First-principles data

| Formula | Symmetry | Theory | Remark | net magnetic moment per f.u. [μB] |
|---|---|---|---|---|
| ThS | P6<sub>3</sub>/mmc | GGA-PBEsol | - | 0.00 |
| AuGe<sub>6</sub>P<sub>6</sub> | C2/m | r²SCAN | - | 0.00 |
| Ti4N | C2/m | r²SCAN | - | 0.00 |
| Fe<sub>3</sub>Al | Fm-3m | LDA | - | 5.89 |
| EuZnAl<sub>3</sub> | F222 | vdW-DF-cx+U+SOC | another spin order may be lower | 6.99 |
| V<sub>3</sub>S<sub>4</sub>Se<sub>2</sub> | P3m1 | MS0 | other calculations of this phase find no net moment | 3.00 |
| Cu<sub>2</sub>GaAlTe<sub>4</sub> | I-4 | r2SCAN+rVV10 | - | 0.00 |
| Cd3Te2Se | Imm2 | r2SCAN+rVV10 | - | 0.00 |
| ScMg<sub>3</sub>Ag | Pnma | r²SCAN | - | 0.46 |
| TlBa<sub>2</sub>NpF<sub>8</sub> | I-4m2 | r²SCAN | - | 0.00 |
| NaCaMnV<sub>2</sub>(PO<sub>4</sub>)<sub>3</sub> | C2/c | r2SCANh | - | 0.00 |
| Ce<sub>6</sub>Si<sub>4</sub>S<sub>17</sub> | P-1 | BLYP | - | 0.97 |